crystal	space group	functional	remark	result
SrThAs2	R-3m	DFT (r2SCAN)	-	cell volume V (hexagonal axes) 356.0 Å³; number of atoms in the cell 12
TaAuCuAgTe4	P-42m	r2SCAN+rVV10	-	cell volume V (Z = 2) 466.2 Å³
YLi2Si2	P4/mmm	DFT (PBE)	-	cell volume V (Z = 1) 92.35 Å³; volume per atom 18.47 Å³
Rh5Ge	C2/m	DFT (r2SCAN)	-	cell volume V (Z = 2) 165.8 Å³
SbScO3	R3m	DFT (PBEsol)	-	cell volume V (hexagonal axes) 218.2 Å³; number of atoms in the cell 15; volume per atom 14.55 Å³
TbNd6Te8	Fm-3m	DFT (r2SCAN)	-	cell volume V (Z = 4) 2032 Å³
LaAsO	P21/m	r2SCAN+rVV10	-	cell volume V (Z = 4) 259.1 Å³
AlMgBO4	P2_1/m	PBE0	-	cell volume V 479.9 Å³; number of formula units Z 8
diamond (C)	-	DFT (PBEsol)	-	cell volume V 44.99 Å³; number of atoms in the cell 8; volume per atom 5.624 Å³
Ni7PtCuRu3	Pmmm	BEEF-vdW	-	cell volume V (12 atoms) 148.0 Å³
NiV3Li3O8	C2	PBE+U	-	cell volume V (30 atoms) 296.1 Å³
TiAgTe2	P-3m1	optB86b-vdW	-	cell volume V 96.92 Å³; number of formula units Z 1
C10H14Cd2Cl4CuN4O8	P-1	r2SCAN+rVV10	-	cell volume V 510.4 Å³; number of formula units Z 1
Li3NbO4	Pmn21	DFT (PBEsol)	-	cell volume V 177.7 Å³; number of formula units Z 2
Mo4YGe2	Pnnm	DFT (PBEsol)	-	cell volume V (14 atoms) 243.2 Å³
VS2	P6_3mc	DFT (LDA)	doubtful	cell volume V 94.20 Å³; number of formula units Z 2